Simulation summary

YAg₂Sb (space group #194) by r2SCAN → unit cell volume (Z = 2) 179.8 Å³
YRuAl₂ (space group #63) by HSE06 → unit cell volume 300.9 Å³, number of atoms in the cell 16
FeSi-type CoSi by r2SCANh → unit cell volume (Z = 4) 82.88 Å³
MgSnN2 (space group P3m1) by PBE → unit cell volume 57.55 Å³, number of formula units Z 1
chalcopyrite CuGaSe₂ (space group #122) by r2SCAN → unit cell volume (16 atoms) 349.0 Å³
beta-GaSe (space group P63/mmc) by r2SCAN+D3(BJ) → unit cell volume (Z = 4) 196.2 Å³
rutile-type RuO₂ by GFN1-xTB (tight binding) → unit cell volume 63.32 Å³, number of atoms in the cell 6
Pd₂NiGa (space group #123) by r2SCAN → unit cell volume (4 atoms) 54.14 Å³, volume per atom 13.54 Å³
Sc₃Pt₄In₄ (space group #71) by r2SCAN → unit cell volume (Z = 2) 434.3 Å³
Ag₂MgScF₇ (space group #44) by r2SCAN → unit cell volume 604.1 Å³, number of atoms in the cell 44
V7Ru (space group I4/mmm) by PBEsol → unit cell volume 206.1 Å³, number of formula units Z 2, volume per atom 12.88 Å³
InGa₄Al₃Sb₈ (space group #160) by HSE06 → unit cell volume (hexagonal axes) 1432 Å³, number of formula units Z 3
Mo₂SeTe₃ (space group #11) by LDA → unit cell volume 283.9 Å³, number of formula units Z 2
Ca₂PbTiO₆ (space group #87) by PBEsol → unit cell volume (20 atoms) 248.6 Å³
Sr₂MnZnO₂Se₂ (space group #8) by r2SCAN+rVV10 → unit cell volume 330.9 Å³, number of atoms in the cell 16
Lu₂B (space group #225) by PBEsol → unit cell volume 233.4 Å³, number of atoms in the cell 12
Nb3N4 (space group P-6m2) by LDA → unit cell volume 71.75 Å³, number of atoms in the cell 7, volume per atom 10.25 Å³
RhAl₃ (space group #194) by r2SCAN → unit cell volume (8 atoms) 121.4 Å³
Ba₂SnGeO₆ (space group #166) by r2SCAN → unit cell volume (hexagonal axes) 780.6 Å³, number of atoms in the cell 60
Ag₂S₃ (space group #43) by r2SCAN+D4 → unit cell volume (40 atoms) 904.8 Å³
clinopyroxene LiFeSi₂O₆ (space group #15) by r2SCAN+U → unit cell volume 419.2 Å³, number of formula units Z 4
B20 FeSi by CHGNet 0.3.0 (machine-learned potential) → unit cell volume 87.55 Å³, number of atoms in the cell 8
Sr₇Ir₄O₁₅ (space group #4) by r2SCAN → unit cell volume 723.3 Å³, number of formula units Z 2
RaCd₂As₂ (space group #164) by r2SCAN → unit cell volume (5 atoms) 144.3 Å³, volume per atom 28.86 Å³
ZrPtSSe₃ (space group #156) by HSE06+D3(BJ) → unit cell volume 128.0 Å³, number of formula units Z 1
Ga₅AlP₆ (space group #8) by PBEsol → unit cell volume 483.8 Å³, number of formula units Z 2
Sc₄AlN₃ (space group #194) by r2SCAN+rVV10 → unit cell volume 218.6 Å³, number of formula units Z 2
hexagonal La2O2S (space group P-3m1) by HSE06 → unit cell volume (5 atoms) 98.40 Å³
BaCd(N₃)₄ (space group #121) by r2SCAN → unit cell volume (28 atoms) 669.8 Å³
Ba2Pt (space group R-3m) by PBE → unit cell volume (hexagonal axes) 412.0 Å³, number of formula units Z 3
Hg₂At₃Br (space group #8) by r2SCAN+D3(BJ) → unit cell volume 964.5 Å³, number of formula units Z 4
SrPtAs₂O₈ (space group #12) by SevenNet-l3i5+D3(BJ) (machine-learned potential) → unit cell volume (24 atoms) 332.7 Å³, volume per atom 13.86 Å³